tetragonal Sc$_2$Zr$_2$CBi$_2$ in No. 139
functional: r²SCAN
DOS at E$_F$: 0.73 per eV per atom

Sc6Sb5As in C2/m
functional: r²SCAN
DOS at E$_F$: 0.14 per eV per atom

MgTa5Ir6 in Immm
functional: r²SCAN
DOS at E$_F$: 0.30 per eV per atom

Heusler AgAuZn$_2$
functional: r²SCAN
DOS at E$_F$: 0.23 per eV per atom

rhombohedral CrZrSe$_3$ in No. 148
functional: r²SCAN
DOS at E$_F$: 0.25 per eV per atom

Ti2W5 in R-3m
functional: r²SCAN
DOS at E$_F$: 0.77 per eV per atom

CrPt2Cu in P4/mmm
functional: r²SCAN
DOS at E$_F$: 0.45 per eV per atom

ScFeNi2C in P4/mmm
functional: r²SCAN
DOS at E$_F$: 0.51 per eV per atom

tetragonal Ti$_5$NbZn$_4$ in No. 123
functional: r²SCAN
DOS at E$_F$: 0.52 per eV per atom

orthorhombic TaW$_3$Mo$_4$ in No. 47
functional: r²SCAN
DOS at E$_F$: 0.44 per eV per atom

tetragonal Hf$_4$PdGa in No. 124
functional: r²SCAN
DOS at E$_F$: 0.65 per eV per atom

monoclinic SnSbTe$_3$ in No. 11
functional: r²SCAN+rVV10
DOS at E$_F$: 0.47 per eV per atom